Computed values

We ran hybrid DFT (HSE06) on Mg30CdZnO32 (space group P4/mmm, No. 123) and found that its theoretical energy band gap is 5.73 eV.
When Mg7Sn5 (space group C2/m, No. 12) is calculated with DFT (r2SCAN), the theoretical SOC-corrected band gap is 0.00 eV.
We ran DFT (r2SCAN) on Al3Ti4Ta2NbO20 (space group Pnc2, No. 30) and found that its B0 is 227 GPa.
We ran r2SCAN+U+rVV10 on AlCrCl6 (space group C2) and found that its Vzz(Al) is 0.071 ×10²¹ V/m², its Al quadrupolar asymmetry parameter ηQ is 0.11, its magnitude of e²qQ/h at the Al site is 0.253 MHz, its frequency of the uppermost Al NQR line is 0.076 MHz, its Vzz(Cr) is 0.25 ×10²¹ V/m² and its Cr quadrupolar asymmetry parameter ηQ is 0.07.
We ran r2SCAN with HSE06 band edges on nitrogen at the oxygen position (NO) in MgScGaO4 (space group Imma, No. 74) (8i position, fractional coordinates 0.24, 0.25, 0.0) and found that its transition level ε(+/0) measured from the VBM is 1.35 eV, its transition level ε(+/0) measured down from the CBM is 3.43 eV, its transition level ε(0/-) measured from the VBM is 2.27 eV and its transition level ε(0/-) measured down from the CBM is 2.51 eV.
We ran DFT (r2SCAN) on La2NiAgC (space group P4/mmm, No. 123) and found that its reflectance dip wavelength is 660 nm and its reflectivity at the dip is 49 %.
We ran DFT (r2SCAN) on Co3Ni5 (space group P2/m, No. 10) and found that its magnetic moment per atom is 1.15 μB/atom.
We ran r2SCAN+rVV10 on the Fm-3m Au(100)/Fd-3m ZnGa2O4(110) interface, fit 4 and found that its minimum atom–atom distance between film and substrate is 2.34 Å and its interfacial dipole is -0.0678 eV.